First-principles data

[GGA-PBEsol] Cu3Sn (I4/mmm) (remark: doubtful): mean Fermi velocity ⟨v_F⟩ = 9.821 10⁵ m/s